Simulation summary

Within HSE06, AlNa$_{2}$O$_{4}$V (P2/m, no. 10) (remark: not the ground state) is found to have a net magnetic moment per formula unit of 0.00 μB.
Within AM05, InO$_{3}$V (R3c, no. 161) is found to have a magnetic moment of 2.00 μB per formula unit.
Within r2SCAN, LiMo$_{4}$N$_{8}$V$_{2}$ (Pbam, no. 55) is found to have a magnetic moment of 0.00 μB per formula unit.
Within r²SCAN+rVV10, RuP4 (P21/c) is found to have a total spin moment of 0.00 μB/formula unit.
Li5MgHf18N24 (Cmmm) was studied in r2SCAN, where its net magnetic moment equals 0.00 μB/formula unit.
Within r2SCAN, BaPt$_{2}$Ra$_{3}$ (P3m1, no. 156) is found to have a magnetic moment of 0.00 μB per formula unit.
BaMo$_{2}$O$_{4}$ (Cmcm, no. 63) was studied in r²SCAN+U, where its total spin moment equals 0.00 μB/formula unit.
FeRe$_{4}$Si$_{3}$ (I4/mcm, no. 140) was studied in revTPSS (remark: another spin order may be lower), where its magnetic moment per formula unit equals 1.68 μB.
Within r2SCAN, Ni$_{2}$SbZr (Pmma, no. 51) (remark: the magnetic order is undecided) is found to have a net magnetic moment per formula unit of 0.4 μB.
Within r²SCAN+SOC, corundum-type V2O3 (R-3c) (remark: other calculations of this phase find no net moment) is found to have a net moment of 4.00 μB/formula unit.
AgAsIrO$_{6}$ (P-31c, no. 163) was studied in r2SCAN, where its net magnetic moment equals 0.00 μB/formula unit.
Bi$_{2}$O$_{4}$Pb (C2, no. 5) was studied in optB86b-vdW, where its magnetic moment equals 0.00 μB per formula unit.
Within r²SCAN+rVV10, Ba$_{2}$RhZn (P6$_{3}$/mmc, no. 194) (remark: the magnetic order is undecided) is found to have a net magnetic moment of 0.6 μB/formula unit.
tricalcium aluminate (R-3c, no. 167) was studied in HSE06, where its magnetic moment per formula unit equals 0.00 μB.
HfS$_{2}$Se$_{4}$Zr$_{2}$ (P-3m1, no. 164) was studied in r²SCAN+rVV10, where its total spin moment per formula unit equals 0.00 μB.
Within r2SCAN, Fe$_{8}$Ga$_{4}$Th (I4/mmm, no. 139) is found to have a total spin moment of 19.58 μB/formula unit.
Fe$_{8}$Ti$_{3}$Zr (P-4m2, no. 115) was studied in r2SCAN, where its net moment equals 13.71 μB per formula unit.
Ag$_{3}$LiPd$_{2}$ (Cmmm, no. 65) was studied in r²SCAN+rVV10, where its total spin moment per formula unit equals 0.00 μB.
Within r2SCAN, Gd$_{2}$H$_{4}$S (R-3m, no. 166) is found to have a total spin moment per formula unit of 0.00 μB.
Within r2SCAN, N$_{7}$Y$_{8}$ (Fm-3m, no. 225) is found to have a net magnetic moment of 0.00 μB per formula unit.
KInTe (Cmcm) was studied in HSEsol, where its net magnetic moment equals 0.00 μB/formula unit.
TaIr4Sb (I4/mmm) was studied in r2SCAN, where its net magnetic moment equals 0.00 μB/formula unit.
Au4Pb3 (Cmcm) was studied in r2SCAN, where its total spin moment per formula unit equals 0.00 μB.
Within r2SCAN, Ca$_{4}$HIP$_{2}$ (R-3m, no. 166) is found to have a total magnetic moment of 0.00 μB per formula unit.